When hexagonal chromium aluminum carbide Cr<sub>3</sub>AlC<sub>2</sub> [P-6m2] is calculated with DFT (r2SCAN), the unit cell volume (Z = 1) is 64.38 Å³.
When tetragonal copper titanium sulfide Cu<sub>4</sub>TiS<sub>4</sub> [I-42m] is calculated with DFT-PBE, the unit cell volume (Z = 2) is 319.1 Å³.
When Na5FeF8 [R-3m] is calculated with PBE+U, the unit cell volume (hexagonal axes, 42 atoms) is 625.0 Å³.
When hexagonal tungsten molybdenum nitride WMoN<sub>2</sub> [P-6m2] is calculated with DFT (r2SCAN), the unit cell volume is 40.62 Å³ and the number of formula units Z is 1.
When tetragonal VRe<sub>2</sub> intermetallic [I4/mmm] is calculated with hybrid DFT (HSE06), the unit cell volume (Z = 2) is 83.73 Å³ and the volume per atom is 13.95 Å³.
When Hf3SeS [I4mm] is calculated with r2SCAN+rVV10, the unit cell volume is 198.0 Å³ and the number of formula units Z is 2.
We ran DFT-PBE on ScAuGe [P42/mmc] and found that its unit cell volume (6 atoms) is 129.8 Å³.
When tetragonal cesium thallium chloride Cs<sub>4</sub>TlCl<sub>5</sub> [I4] is calculated with DFT (LDA), the unit cell volume (Z = 2) is 738.4 Å³.
We ran PET-OMat-S (machine-learned potential) on orthorhombic Cr<sub>3</sub>Si<sub>4</sub>As<sub>2</sub> [C222] and found that its unit cell volume is 233.2 Å³, its number of atoms in the cell is 18 and its volume per atom is 12.96 Å³.
When trigonal potassium rhenium oxide K<sub>3</sub>ReO<sub>5</sub> [P3<sub>1</sub>21] is calculated with DFT (r2SCAN), the unit cell volume is 466.0 Å³ and the number of formula units Z is 3.
We ran CHGNet 0.3.0+D3(BJ) (machine-learned potential) on Mo3WSe8 [Pmm2] and found that its unit cell volume is 238.0 Å³ and its number of formula units Z is 1.
When orthorhombic potassium indium niobium oxide K<sub>2</sub>InNbO<sub>5</sub> [Ima2] is calculated with DFT (r2SCAN), the unit cell volume is 582.8 Å³, the number of atoms in the cell is 36 and the volume per atom is 16.19 Å³.
We ran DFT (r2SCAN) on cubic indium arsenide [F-43m] and found that its unit cell volume is 228.0 Å³, its number of formula units Z is 4 and its volume per atom is 28.50 Å³.
We ran r2SCAN+rVV10 on orthorhombic NaMgBi intermetallic [Cmc2<sub>1</sub>] and found that its unit cell volume is 989.3 Å³ and its number of formula units Z is 12.
We ran PET-OMat-S (machine-learned potential) on orthorhombic Zr<sub>2</sub>Ni<sub>2</sub>In intermetallic [Cmmm] and found that its unit cell volume (10 atoms) is 178.0 Å³ and its volume per atom is 17.80 Å³.
When tetragonal indium gallium aluminum antimonide In<sub>2</sub>GaAlSb<sub>4</sub> [P-42m] is calculated with r2SCAN+rVV10, the unit cell volume (8 atoms) is 253.9 Å³.
We ran DFT (r2SCAN) on orthorhombic NiCu intermetallic [Pmmn] and found that its unit cell volume is 43.68 Å³ and its number of atoms in the cell is 4.
When wollastonite (CaSiO3) [P-1] is calculated with hybrid DFT (HSE06), the unit cell volume is 399.9 Å³ and the number of formula units Z is 6.
We ran DFT-PBEsol on monoclinic ZnHgIn<sub>8</sub>Sb<sub>8</sub>Se<sub>2</sub> [Cm] and found that its unit cell volume (40 atoms) is 1321 Å³.
We ran DFT (r2SCAN) on orthorhombic La<sub>2</sub>PdSiO<sub>6</sub> [P2<sub>1</sub>2<sub>1</sub>2<sub>1</sub>] and found that its unit cell volume (Z = 4) is 570.0 Å³.
When monoclinic RhCoNi<sub>2</sub> intermetallic [C2/m] is calculated with DFT-PBEsol, the unit cell volume is 90.89 Å³, the number of formula units Z is 2 and the volume per atom is 11.36 Å³.
When Ir2HfSi [Cmcm] is calculated with DFT (r2SCAN), the unit cell volume is 245.0 Å³, the number of formula units Z is 4 and the volume per atom is 15.31 Å³.
We ran DFT (r2SCAN) on rhombohedral indium aluminum telluride InAlTe<sub>2</sub> [R-3m] and found that its unit cell volume (hexagonal axes, 12 atoms) is 344.5 Å³ and its volume per atom is 28.71 Å³.
When monoclinic La<sub>4</sub>GeBr<sub>5</sub> [C2/m] is calculated with r2SCAN+rVV10, the unit cell volume (Z = 2) is 675.0 Å³ and the volume per atom is 33.75 Å³.
We ran PET-OMAD-S (machine-learned potential) on RuSbS [P21/c] and found that its unit cell volume (Z = 4) is 216.7 Å³ and its volume per atom is 18.05 Å³.
We ran DFT-PBEsol on orthorhombic Mg<sub>2</sub>Pb<sub>3</sub>S<sub>3</sub>Se<sub>2</sub> [Imm2] and found that its unit cell volume (20 atoms) is 474.5 Å³.
When Ti2Pt3 [Cmcm] is calculated with EAM (force field), the unit cell volume is 319.0 Å³ and the number of formula units Z is 4.
We ran DFT (r2SCAN) on CaTi3Bi4 [Fmmm] and found that its unit cell volume (64 atoms) is 1561 Å³.
When monoclinic Ga<sub>2</sub>TeS [C2/m] is calculated with r2SCAN+D3(BJ), the unit cell volume is 425.7 Å³ and the number of atoms in the cell is 16.
When rhombohedral Nb<sub>3</sub>Ru<sub>4</sub>Sn intermetallic [R-3m] is calculated with HSE03, the unit cell volume (hexagonal axes) is 375.7 Å³, the number of atoms in the cell is 24 and the volume per atom is 15.65 Å³.
When monoclinic tungsten cobalt boride WCo<sub>2</sub>B<sub>3</sub> [P2<sub>1</sub>/m] is calculated with DFT (r2SCAN), the unit cell volume is 104.4 Å³ and the number of formula units Z is 2.
We ran PET-OMAD-S (machine-learned potential) on orthorhombic platinum indium antimonide Pt<sub>2</sub>InSb [Pmn2<sub>1</sub>] and found that its unit cell volume (8 atoms) is 153.4 Å³ and its volume per atom is 19.17 Å³.